1. MgCd3(CO3)4 (R-3): r2SCAN C–O nearest-neighbor distance 1.28 angstrom, Mg–O nearest-neighbor distance 2.09 angstrom, Cd–O nearest-neighbor distance 2.29 angstrom
2. a-As₂₁Sb₁₆Se₅₀Te₁₃: r2SCAN+rVV10 (remark: a learned potential made the glass; this method failed its lab check; its conductivities tend to be low) κ_AF(600 K) 0.149 W/(m·K)
3. NaFr₂AsO₄ (P2₁/m): HSE06 calculated direct band gap 5.09 eV, calculated band gap in the presence of spin-orbit coupling 5.05 eV, calculated SOC-corrected minimum direct gap 5.05 eV
4. CaGeSe₂ (Fd3̄m): r2SCAN crystallographic density D_x 4.564 g/cm^3, mean NN distance 2.889 angstrom, lattice parameter a 11.64 angstrom, mean Se-site bond distance (CN = 6) 2.910 angstrom
5. calcium aluminum arsenide (Ca₃Al₂As₄) (Pnnm): r2SCAN energy separation ΔE to the next valence band 0.00 eV
6. a-O₀.₆₂₅Al₀.₂₅Hf₀.₁₂₅, Cu in an interstitial position, mean over sites: HSE06 (remark: this method missed its lab check; a learned potential made the glass) vertical transition level (+2 → +1) relative to the valence band maximum 3.72 eV, vertical defect level below E_c, charge state +2 to +1 2.01 eV, vertical transition level (+1 → +2) relative to the valence band maximum 0.71 eV, vertical defect level below E_c, charge state +1 to +2 5.02 eV, vertical transition level (-1 → 0) relative to the valence band maximum 2.51 eV, vertical defect level below E_c, charge state -1 to 0 3.22 eV
7. cesium thallium protactinium bromide (CsTl₂PaBr₈) (P2/m): r2SCAN+SOC spin-orbit-induced spin splitting in the valence band 0.00 meV, VB spin-splitting coefficient α 0.00 eV Å, energy separation of the spin-split conduction bands 0.00 meV, coefficient α of the linear-in-k spin splitting in the conduction band 0.00 eV Å
8. Y₂CBr₂ (R3̄m), at 600 K: r2SCAN+rVV10 50% quantile of the κ_L-weighted phonon frequency distribution 61 cm⁻¹, 90% quantile of the κ_L-weighted phonon frequency distribution 164 cm⁻¹